Task: estimate the r²SCAN result for AuCu3-type Pt$_{3}$Y (+2% biaxial strain in the (001) plane, other dimensions held).
Answer: softest optical mode frequency at q = 0 (negative if unstable) 101.1 cm^-1

Q: What does r²SCAN give for cubic Sn$_{3}$Y?
A: The softest optical mode frequency at q = 0 (negative if unstable) is 62.64 cm^-1, the electron-phonon interaction constant lambda is 1.280 and the conduction-electron mean free path at 300 K is 3.677 nm.

Task: estimate the PBEsol result for NiIrSi$_{2}$ (P4mm, #99).
Answer: softest optical mode frequency at q = 0 (negative if unstable) 142.1 cm^-1

Q: What does PBEsol give for stannite SnCdCu$_{2}$Te$_{4}$?
A: The softest optical mode frequency at q = 0 (negative if unstable) is 40.04 cm^-1.

Task: estimate the SevenNet-l3i5 (machine-learned potential) result for AuLi (P63/mmc).
Answer: softest optical mode frequency at q = 0 (negative if unstable) 71.90 cm^-1

Q: What does PBEsol give for Pt$_{2}$Ge$_{3}$ (P$\bar{3}$m1, #164)?
A: The softest optical mode frequency at q = 0 (negative if unstable) is 25.94 cm^-1.

Task: estimate the PBE result for rock-salt lanthanum monosulphide (Fm$\bar{3}$m, #225) (-0.8% biaxial strain in the (001) plane).
Answer: softest optical mode frequency at q = 0 (negative if unstable) 248.0 cm^-1

Q: What does GFN1-xTB (tight binding) give for α-Ti (P63/mmc) (-3.6% biaxial strain in the (0001) plane, other dimensions held)?
A: The softest optical mode frequency at q = 0 (negative if unstable) is 152.4 cm^-1.

Task: estimate the MACE-MPA-0 (machine-learned potential) result for PtTiSiP (P4/nmm, #129).
Answer: softest optical mode frequency at q = 0 (negative if unstable) -80.91 cm^-1

Measurements on PbTiO3 (P4mm) find a thermal conductivity of 2 W/(m K) (single crystal).
Task: estimate the PBEsol result for tetragonal lead(II) titanate (P4mm, #99).
Answer: softest optical mode frequency at q = 0 (negative if unstable) 89.31 cm^-1, directionally averaged lattice thermal conductivity κ$_{L}$ at 300 K 4.591 W/mK, κ$_{ph}$(300 K) perpendicular to the c axis 5.344 W/mK, κ$_{ph}$ ∥ c at 300 K 3.086 W/mK and κ$_{l}$,avg (300 K, no isotope scattering) 4.601 W/mK

Q: What does PBEsol give for MoAg (Pmma)?
A: The softest optical mode frequency at q = 0 (negative if unstable) is -106.8 cm^-1.

When BaTiO3 (P4mm) is measured, the electronic permittivity is 5.8 (square of refractive index), the refractive index is 2.4 (average) and the size of the birefringence is 0.056 (single crystal, at 546 nm, 298 K).
Q: What does PBE give for tetragonal BaTiO3 (P4mm)?
A: The softest optical mode frequency at q = 0 (negative if unstable) is -131.8 cm^-1, the mean electronic dielectric constant ε$_{∞}$ is 5.824, the orientationally averaged refractive index in the long-wavelength limit is 2.413 and the extraordinary minus ordinary refractive index is -0.223.